FeMoTa2 (P4/mmm, tetragonal) by r2SCAN -> volume of the unit cell (4 atoms) 62.04 Å³
PtCd7Hg8Te8Se8 (P1, triclinic) by r²SCAN+rVV10 -> volume of the unit cell (32 atoms) 990.4 Å³